Zr₄N₃ [C2/m] by DFT-r2SCAN → bulk resistivity times mean free path along the axis where the product is largest 22.4 ×10⁻¹⁶ Ω m²
rutile TiO2 [P42/mnm], Mg on Ti's site next to Mg on Ti's site by DFT-HSE06 (remark: sensitive to the host's soft mode; Mg_Ti–Mg_Ti(-4) may not be converged) → metastable (3-/4-) thermodynamic transition level above the valence band edge 0.40 eV, metastable (3-/4-) thermodynamic transition level below the conduction band edge 2.99 eV
Mo2IrSi3 [P4/mmm], +2% biaxial strain in the (110) plane by DFT-PBEsol → calculated band gap Eg 0.00 eV
SrCuGe [P6̄m2] by DFT-HSE06 (remark: doubtful) → density of states within about 0.4 eV of the Fermi energy 0.434 states/eV per atom
Sr₂Ca₂Bi₂S [I4/mmm] by r2SCAN + spin-orbit coupling (remark: The undoped crystal's own electrons and holes change the coefficient by 10 μV/K or more up to 10¹⁸ per cm³ at 900 K, and the second set's often at heavier doping and lower temperature too. Those values hang on the gap, and on giving electrons and holes the same relaxation time. r2SCAN usually makes a gap too narrow) → Seebeck tensor component Saa at room temperature without doping -514 μV K⁻¹, Seebeck tensor component Saa at 600 K without doping -225 μV K⁻¹, Seebeck tensor component Saa at 900 K without doping -120 μV K⁻¹, thermopower S (undoped, c direction, 300 K) 926 μV K⁻¹, thermopower S (undoped, c direction, 600 K) 469 μV K⁻¹, thermopower S (undoped, c direction, 900 K) 344 μV K⁻¹
Y₂RhIr [Fm3̄m] by DFT-r2SCAN → imaginary part of the dielectric constant due to interband transitions at 0.5 eV 109, imaginary part of the dielectric constant due to interband transitions at 0.75 eV 59, imaginary part of the dielectric constant due to interband transitions at 1 eV 44, imaginary part of the dielectric constant due to interband transitions at 1.25 eV 26, imaginary part of the dielectric constant due to interband transitions at 1.5 eV 18, imaginary part of the dielectric constant due to interband transitions at 2 eV 9.5
Y₃Ga₂Si₂ [C2/m] by DFT-r2SCAN → formation energy per atom -0.78 eV/atom
SrMg₂Sb₂ [P3̄m1], (101̄1) slab, outermost layer Mg, subsurface Sb, from the bulk band edges by DFT-HSE06 → surface ionization potential (IP) 4.02 eV
Ba₃Ga₂Ge₃ [Cmcm] by DFT-r2SCAN → Re εr at 633 nm wavelength 12, imaginary relative permittivity (2nk) at 633 nm 17
YFeOSe₂ [C2/m] by HISS (remark: doubtful: the cell isn't fully relaxed) → magnetic moment per atom 0.43 μB per atom
Hg₃BeS₄ [I4̄2m] by DFT-r2SCAN → ρ 6.84 g cm⁻³, E_hull (compound itself excluded from the hull) 50 meV per atom, E_coh 2.56 eV/atom
In₃Ga₂P₂As₃ [Cm], (010) slab, thickness t = 8.2 Å by DFT-PBEsol → surface ionization potential (IP) 5.05 eV
ZrPd₅Sb [P4/mmm] by DFT-r2SCAN → modulus of the antimony nuclear quadrupole coupling e²Qq/h 37.0 MHz, highest Sb NQR frequency 11.1 MHz
Rb₂SbBrCl₆ [P1̄] by r2SCAN+rVV10 → mean energy of the filled bromine 4p states measured from the valence band edge -0.43 eV, number of 3p electrons per chlorine atom in filled states 5.4, mean energy of the filled chlorine 3p states measured from the valence band edge -2.76 eV
Ru₂CrAl [P4/mmm] by DFT-r2SCAN → imaginary part of the dielectric constant due to interband transitions at 3 eV 27, imaginary part of the dielectric constant due to interband transitions at 5 eV 8.3
YMg₂SnN [P4/mmm] by DFT-r2SCAN → volume 18.5 Å³ per atom